Computed values

formula & space group & method & remark & largest atomic moment [μB] & magnetisation [T] & size of the spin polarisation at Fermi level [%] & lead of parallel spins over the best other order [meV per magnetic atom] \\
\hline
hexagonal KNb$_{3}$Te$_{6}$ & P-62m, no. 189 & r2SCAN+rVV10 & the magnetic order is undecided & 0.46 & 0.00 & 0.0 & -1 \\